Simulation summary

VCoCuGa in F-43m | r2SCAN | mean Bader charge (V) 1.02 e | mean Bader charge (Co) -0.66 e | mean Bader charge (Cu) -0.38 e | mean Bader charge (Ga) 0.02 e
ordered AgIn$_{0.5}$Ga$_{0.5}$ in No. 166 | r2SCAN | mean Bader charge (Ag) -0.18 e | mean Bader charge (In) 0.17 e | mean Bader charge (Ga) 0.19 e
K2BaCeS4 in Imma | r²SCAN+rVV10 | mean Bader charge (K) 0.81 e | mean Bader charge (Ba) 1.44 e | mean Bader charge (Ce) 1.98 e | mean Bader charge (S) -1.26 e
Tl5At3Br2 in C2/m | r²SCAN+rVV10 | mean Bader charge (Tl) 0.58 e | mean Bader charge (At) -0.52 e | mean Bader charge (Br) -0.67 e
FrPu2Cl7 in Cmmm | r²SCAN+U | mean Bader charge (Fr) 0.92 e | mean Bader charge (Pu) 2.10 e | mean Bader charge (Cl) -0.73 e
LaMg6In2 in P4/mmm | r2SCAN | mean Bader charge (La) 1.41 e | mean Bader charge (Mg) 0.52 e | mean Bader charge (In) -2.28 e
Rh$_{6}$BSb$_{2}$ in No. 12 | r2SCAN | mean Bader charge (Rh) -0.27 e | mean Bader charge (B) 0.21 e | mean Bader charge (Sb) 0.72 e
TiFeGa2 in P4/mmm | r2SCAN | mean Bader charge (Ti) 1.22 e | mean Bader charge (Fe) -0.14 e | mean Bader charge (Ga) -0.54 e
KMg$_{2}$FeAlSi$_{3}$O$_{12}$ in No. 1 | r²SCAN+U | mean Bader charge (K) 0.90 e | mean Bader charge (Mg) 1.76 e | mean Bader charge (Fe) 1.96 e | mean Bader charge (Al) 2.58 e | mean Bader charge (Si) 3.34 e | mean Bader charge (O) -1.58 e
C$_{14}$H$_{15}$N$_{3}$O$_{4}$ in No. 2 | r²SCAN+rVV10 | mean Bader charge (C) 0.34 e | mean Bader charge (H) 0.21 e | mean Bader charge (O) -1.22 e | mean Bader charge (N) -1.01 e
ZnAuO2 in R-3m | r2SCAN | mean Bader charge (Zn) 1.43 e | mean Bader charge (Au) 0.64 e | mean Bader charge (O) -1.04 e
LiAuI$_{4}$ in No. 14 | r²SCAN+rVV10 | mean Bader charge (Li) 0.91 e | mean Bader charge (Au) 0.15 e | mean Bader charge (I) -0.26 e